Simulation summary

r2SCAN+rVV10 gives monoclinic Ge<sub>5</sub>As<sub>2</sub>Te (space group No. 12) a magnetic moment of 0.00 Bohr magnetons per atom.
DFT (r2SCAN) gives orthorhombic RaBaPo<sub>2</sub> (space group No. 38) a magnetic moment of 0.00 Bohr magnetons per atom.
DFT-PBE predicts that orthorhombic InS (space group No. 58) has a magnetic moment of 0.00 Bohr magnetons per atom.
r2SCAN+U+rVV10 predicts that monoclinic Ca<sub>2</sub>CoRuO<sub>6</sub> (space group No. 12) has a magnetic moment of 0.00 Bohr magnetons per atom.
DFT (r2SCAN) gives cubic LiV<sub>3</sub>Os<sub>4</sub> (space group No. 229) a magnetic moment of 0.00 Bohr magnetons per atom.
hybrid DFT (HSE06) predicts that orthorhombic Cu<sub>3</sub>BS<sub>3</sub> (space group No. 20) has a magnetic moment of 0.00 Bohr magnetons per atom.
DFT (r2SCAN) gives rhombohedral CaMg<sub>3</sub>(CO<sub>3</sub>)<sub>4</sub> (space group No. 155) a magnetic moment of 0.00 Bohr magnetons per atom.
DFT (r2SCAN) gives potassium permanganate (space group R-3m, #166) a magnetic moment of 0.00 Bohr magnetons per atom.
DFT (r2SCAN) gives tetragonal ZrMnFePt<sub>5</sub> (space group No. 107) a magnetic moment of 0.00 Bohr magnetons per atom.
DFT (r2SCAN) predicts that tetragonal Pt<sub>7</sub>Al (space group No. 123) has a magnetic moment of 0.00 Bohr magnetons per atom.
r2SCAN+rVV10 predicts that orthorhombic CsAgS (space group No. 63) has a magnetic moment of 0.00 Bohr magnetons per atom.
DFT (r2SCAN) gives Ba2TeO4 (space group Fmm2) a magnetic moment of 0.00 Bohr magnetons per atom.
DFT (r2SCAN) predicts that orthorhombic K<sub>2</sub>Fe<sub>3</sub>S<sub>4</sub> (space group No. 72) has a magnetic moment of 0.00 Bohr magnetons per atom.
r2SCAN+U gives monoclinic CrHF<sub>2</sub> (space group No. 15) a magnetic moment of 0.00 Bohr magnetons per atom.
DFT (r2SCAN) gives tetragonal Li<sub>2</sub>Mg<sub>2</sub>AgGa<sub>5</sub> (space group No. 84) a magnetic moment of 0.00 Bohr magnetons per atom.
r2SCAN+rVV10 predicts that rhombohedral LiErS<sub>2</sub> (space group No. 166) (remark: 4f moments left out) has a magnetic moment of 0.00 Bohr magnetons per atom.
rev-vdW-DF2 predicts that hexagonal GeSb<sub>4</sub>Te<sub>7</sub> has a magnetic moment of 0.00 Bohr magnetons per atom.
DFT (r2SCAN) gives trigonal LiCdAlF<sub>6</sub> (space group No. 163) a magnetic moment of 0.00 Bohr magnetons per atom.
DFT (r2SCAN) predicts that rhombohedral ScMgB<sub>2</sub>N (space group No. 160) has a magnetic moment of 0.00 Bohr magnetons per atom.
DFT (r2SCAN) gives tetragonal ThSiS (space group No. 139) a magnetic moment of 0.00 Bohr magnetons per atom.
r2SCAN+rVV10 gives orthorhombic KTh<sub>2</sub>Te<sub>6</sub> (space group No. 38) a magnetic moment of 0.00 Bohr magnetons per atom.
DFT-PBE gives tetragonal Na<sub>2</sub>Ti<sub>2</sub>Sb<sub>2</sub>O (space group No. 139) a magnetic moment of 0.07 Bohr magnetons per atom.
r2SCAN+rVV10 gives NaAlI4 (space group P212121) a magnetic moment of 0.00 Bohr magnetons per atom.
DFT (r2SCAN) predicts that tetragonal CsPb (space group No. 137) has a magnetic moment of 0.00 Bohr magnetons per atom.
DFT (r2SCAN) gives monoclinic Na<sub>5</sub>Mn<sub>5</sub>P<sub>4</sub>N (space group No. 12) a magnetic moment of 0.00 Bohr magnetons per atom.
DFT (r2SCAN) predicts that CaSnSe2 (space group R-3m) has a magnetic moment of 0.00 Bohr magnetons per atom.
r2SCAN+rVV10 predicts that Tl2CdSe2 (space group P-4m2) has a magnetic moment of 0.00 Bohr magnetons per atom.
DFT (r2SCAN) predicts that orthorhombic NaSrNiGa (space group No. 63) has a magnetic moment of 0.00 Bohr magnetons per atom.
DFT (r2SCAN) predicts that SrRuRhAs2 (space group I-4m2) has a magnetic moment of 0.00 Bohr magnetons per atom.
DFT (r2SCAN) predicts that YRhSn (space group P-62m) has a magnetic moment of 0.00 Bohr magnetons per atom.
r2SCAN+rVV10 gives rhombohedral Pb<sub>3</sub>GeTe<sub>4</sub> (space group No. 160) a magnetic moment of 0.00 Bohr magnetons per atom.
DFT-PBE predicts that trigonal NaGd<sub>2</sub>AsS<sub>2</sub> (space group No. 164) has a magnetic moment of 0.00 Bohr magnetons per atom.